Within r²SCAN+rVV10, Tl9YSe6 (I4/m) is found to have a shortest Y–Se bond length of 2.87 Å and a shortest Tl–Se bond length of 3.00 Å.
CuCo4GaS8 (F-43m) was studied in r²SCAN shifted to the HSE06 gap, where its static index of refraction (electronic only) equals 3.28, its high-frequency relative permittivity equals 10.7, its refractive index at 589 nm equals 3.94, its direct optical absorption onset E_onset at 1 μm⁻¹ equals 2.33 eV, its computed excess of the optical onset over the energy gap equals 0.73 eV and its direct optical absorption onset E_onset at 10 μm⁻¹ equals 2.38 eV.
Within HISS, Al2Tl2SSe3 (P3m1) (-3% biaxial strain in the (0001) plane, other dimensions held) is found to have a computed minimum direct band gap of 1.872 eV, an E_strain of 20.15 meV/atom and an avg. in-plane stress (+ = tension) of -5.052 GPa.
Ti3FeRh2 (P4/mmm) was studied in DFT-r2SCAN (remark: doubtful: the cells may be in different spin or electronic states, so their differences needn't come from the stated change; without LO-TO splitting), where its maximum zone-center phonon frequency (no LO-TO splitting) equals 315 cm-1.
BaMgAg (P-6m2) was studied in DFT-r2SCAN, where its lowest zone-center optical phonon frequency (negative if imaginary) equals 66.72 cm-1.
Within DFT-r2SCAN, Sr2SiO3Cl2 (I4/m) is found to have a shear modulus of 26 GPa and a tensile modulus of 68 GPa.
Within DD-RSH-CAM with spin-orbit coupling, MgPdTeO6 (P321) is found to have a computed band gap of 2.83 eV.
TiRh3Au5 (Imm2) was studied in DFT-PBEsol, where its computed band gap equals 0.00 eV.
a LaRhIn2(001) slab (Cmcm) (In termination above LaRh) was studied in DFT-r2SCAN, where its surface energy per unit area equals 1.17 J m-2.
a CdHg4Se4Te(100) slab (I-4m2) (8.8 Å film) was studied in r²SCAN+D4, where its CBM depth below vacuum equals 4.60 eV.
ScZrRhCu (F-43m) (at 12 GPa) was studied in DFT-r2SCAN (remark: without LO-TO splitting), where its maximum zone-center phonon frequency (no LO-TO splitting) equals 258 cm-1.
Within r²SCAN + spin-orbit coupling, CuPt2S4 (P2/m) (remark: The undoped crystal's own electrons and holes change the coefficient by 10 μV/K or more up to 10¹⁹ per cm³ at 600 K and up to 10²⁰ at 900 K, and the second set's often at heavier doping and lower temperature too. Those values, of which some even have their sign reversed, hang on the gap, and on giving electrons and holes the same relaxation time. r2SCAN usually makes a gap too narrow. HSE06 gives these bands a gap of 0.98 eV) is found to have a ni(300 K) of 2.2e+16 cm⁻³, a ni(600 K) of 2.4e+18 cm⁻³ and a ni(900 K) of 1.9e+19 cm⁻³.
Within DFT-r2SCAN, Ca2Pd2Au (Immm) is found to have a density of states at the Fermi level of 0.30 per eV per atom.
a Zr8N7(20-1) slab (C2/m) (Zr4N4 termination above Zr4N3) was studied in DFT-r2SCAN, where its E_vac − EF equals 2.24 eV.
Within DFT-r2SCAN, CoNi7Cu4 (P-3m1) is found to have a number of electrons in occupied 3d states per Co atom of 7.7, a band center ε_3d − EF of occupied Co states of -2.99 eV, a number of electrons in occupied 3d states per Ni atom of 8.8, a band center ε_3d − EF of occupied Ni states of -2.11 eV, a number of electrons in occupied 3d states per Cu atom of 9.8 and a band center ε_3d − EF of occupied Cu states of -3.07 eV.
Al2GeSe (I-42d) (at 4 GPa) was studied in DFT-r2SCAN, where its C33 equals 116.8 GPa, its C44 equals 48.29 GPa, its Hill-averaged Poisson ratio equals 0.300, its longitudinal sound speed in the polycrystalline material equals 5.814 km/s, its transverse wave speed cT in a polycrystalline solid equals 3.105 km/s and its θD^el equals 366.6 K.